Simulation summary

Task: estimate the rev-vdW-DF2 result for a nanosheet of titanium tin sulfide TiSn3S8 in P2/m, no. 10 (1-layer).
Answer: cleaving energy 0.30 J m⁻²